Computed values

HSE run on Li₃Cr₂TiS₆ [C2/m, #12] finished: calculated band gap = 1.70 eV
GGA-PBEsol run on SnGeO₄ [P4̄2₁m, #113], superlattice with 2/2 periodicity finished: calculated band gap = 0.95 eV
r²SCAN run on BaMg₂Ag₂In₂ [R3̄m, #166] finished: calculated band gap = 0.00 eV
r2SCAN+rVV10 run on MgCoSb₆ [Pn3̄, #201] finished: calculated band gap = 0.00 eV
HSE run on Ra₂TeS [R3̄m, #166] finished: calculated band gap = 2.59 eV
HSE run on Li₈PbHg₄Sn₃Te₁₆ [P4̄, #81] finished: calculated band gap = 0.98 eV
r2SCAN+U+rVV10 run on Bi3NiO6 [P-1] finished: calculated band gap = 1.47 eV
r2SCAN+D3(BJ) run on In₃GaSe₃S [Cm, #8], (100) biaxial strain, ε = -1% finished: calculated band gap = 1.21 eV
GLLB-SC run on HfS₃ [P2₁/m, #11], -3% [100] uniaxial strain finished: calculated band gap = 1.96 eV [experiment: unstrained HfS3 (ZrSe3 type, P21/m): optical gap = 2.8 eV (optical absorption)]
r2SCAN+D3(BJ) run on CdHg₃O₄ [Pm, #6] finished: calculated band gap = 0.73 eV
GGA-PBEsol run on Ta₃Mn₈Mg [P3m1, #156], in the unit cell of Ta₃Mn₈Zn finished: calculated band gap = 0.00 eV
LDA run on MgZnSe₂ [P4̄m2, #115] finished: calculated band gap = 1.77 eV
HSE run on Al₄N₂PAs [Cm, #8] finished: calculated band gap = 0.00 eV
HSE run on Pt₅Zn₃ [Cmmm, #65], +2% [001] uniaxial strain finished: calculated band gap = 0.00 eV
HSE run on Mg₅Be₇As₈ [P4̄2m, #111] finished: calculated band gap = 1.57 eV
HSE run on RbNiH₃ [P6₃/mmc, #194] finished: calculated band gap = 2.93 eV